Simulation summary

## Te (tellurium) (R-3m)
r2SCAN+rVV10 results
cell volume V (hexagonal axes, 9 atoms): 307.7 Å³

## CuFe$_{2}$(AsO$_{4}$)$_{2}$(OH)$_{2}$ (P-1)
r2SCAN+U results
cell volume V (17 atoms): 186.3 Å³

## Hf$_{3}$Ni$_{2}$Ge$_{4}$ (C2/m)
r2SCAN+rVV10 results
cell volume V (18 atoms): 286.3 Å³
volume per atom: 15.90 Å³

## MgVO3 (Cmcm)
HSE results
cell volume V: 276.4 Å³
number of formula units Z: 4

## YAgSe$_{2}$ (R-3m)
GGA-PBEsol results
cell volume V (hexagonal axes): 275.5 Å³
number of formula units Z: 3

## NaBaAlH6 (F-43m)
r²SCAN results
cell volume V: 454.7 Å³
number of formula units Z: 4

## MnRh4Al3 (Pmmm)
r²SCAN results
cell volume V (Z = 1): 107.3 Å³
volume per atom: 13.41 Å³

## TaAs$_{2}$ (tantalum diarsenide) (I4/mmm)
DFT-LDA results
cell volume V: 96.64 Å³
number of formula units Z: 2

## GeV$_{2}$O$_{6}$ (P-1)
r²SCAN results
cell volume V: 92.70 Å³
number of formula units Z: 1
volume per atom: 10.30 Å³

## β-ruthenium tetraphosphide (P-1)
CAM-B3LYP results
cell volume V (Z = 3): 236.1 Å³

## LaAlGe$_{2}$ (P-3m1)
GGA-PBEsol results
cell volume V: 179.1 Å³
number of formula units Z: 2

## GaNbO$_{4}$ (gallium niobate) (C2/m)
GGA-PBEsol results
cell volume V: 298.8 Å³
number of atoms in the cell: 24

## Al$_{3}$NPAs (Cm)
PET-OMAD-S (machine-learned potential) results
cell volume V: 204.9 Å³
number of formula units Z: 2
volume per atom: 17.07 Å³

## Al$_{5}$BSb$_{6}$ (P3m1)
LAK results
cell volume V (12 atoms): 346.7 Å³

## half-Heusler lithium zinc phosphide
r²SCAN results
cell volume V: 181.9 Å³
number of formula units Z: 4
volume per atom: 15.16 Å³

## BaSrMg$_{2}$ (P4/mmm)
MS0 results
cell volume V: 156.4 Å³
number of formula units Z: 1
volume per atom: 39.09 Å³

## SnMoSSe3 (Cm)
PBE+D3(BJ) results
cell volume V (Z = 4): 526.0 Å³
volume per atom: 21.92 Å³

## BaU$_{2}$O$_{6}$ (Fm-3m)
r2SCAN+U results
cell volume V (36 atoms): 635.4 Å³

## Fe$_{2}$RuTe$_{6}$ (P-31m)
r²SCAN results
cell volume V (9 atoms): 197.6 Å³

## Ag2Mg2In2TeSe5 (P1)
r²SCAN results
cell volume V: 342.7 Å³
number of atoms in the cell: 12

## Pd2Si (P-62m)
r²SCAN results
cell volume V: 127.0 Å³
number of formula units Z: 3

## GeSi$_{5}$N$_{8}$ (Pm)
SevenNet-0+D3(BJ) (machine-learned potential) results
cell volume V: 150.5 Å³
number of atoms in the cell: 14

## MnF$_{3}$ (manganese(III) fluoride) (I4/mcm)
r2SCAN+U results
cell volume V: 223.0 Å³
number of formula units Z: 4

## CsTbCdSe3 (Cmcm)
r²SCAN results
cell volume V: 772.1 Å³
number of formula units Z: 4

## NaAgFeF$_{6}$ (C2)
r2SCAN+U results
cell volume V: 249.8 Å³
number of atoms in the cell: 18

## D022 HfAl3 (I4/mmm)
GGA-PBE results
cell volume V: 138.7 Å³
number of atoms in the cell: 8

## Hf$_{2}$Al$_{3}$Ge$_{3}$ (P-4m2)
r²SCAN results
cell volume V: 136.1 Å³
number of atoms in the cell: 8

## FeSb$_{2}$ (iron diantimonide) (Pnnm)
r²SCAN results
cell volume V: 126.4 Å³
number of formula units Z: 2
volume per atom: 21.06 Å³

## Hf3Au2 (I4/mmm)
r²SCAN results
cell volume V: 200.1 Å³
number of formula units Z: 2

## Ag2Al2TeSe3 (C2)
r2SCAN+rVV10 results
cell volume V: 410.7 Å³
number of atoms in the cell: 16
volume per atom: 25.67 Å³

## Ba$_{6}$Mg$_{19}$In$_{4}$ (P1)
r²SCAN results
cell volume V (29 atoms): 852.6 Å³

## InGaPAs (P-4m2)
GFN1-xTB (tight binding) results
cell volume V (8 atoms): 196.4 Å³